First-principles data

Cs5Rb3Cl8 [R-3m] by r2SCAN+rVV10 → unit cell volume (hexagonal axes) 1874 Å³, number of formula units Z 3, volume per atom 39.05 Å³
Sc2Si [Cmcm] by r²SCAN → unit cell volume (Z = 4) 246.4 Å³
VPdGa [Amm2] by GGA-PBE → unit cell volume 267.8 Å³, number of atoms in the cell 18, volume per atom 14.88 Å³
Sc2CuIn [P4/mmm] by r²SCAN → unit cell volume (4 atoms) 78.69 Å³
SrAg4As2 [R-3m] by r²SCAN → unit cell volume (hexagonal axes) 441.0 Å³, number of atoms in the cell 21
wurtzite BeTe by HSE → unit cell volume (4 atoms) 89.36 Å³, volume per atom 22.34 Å³
YTiN2 [R-3m] by r²SCAN → unit cell volume (hexagonal axes) 140.8 Å³, number of formula units Z 3
Rb2FeAuCl6 [I4/mmm] by r2SCAN+rVV10 → unit cell volume (20 atoms) 521.4 Å³, volume per atom 26.07 Å³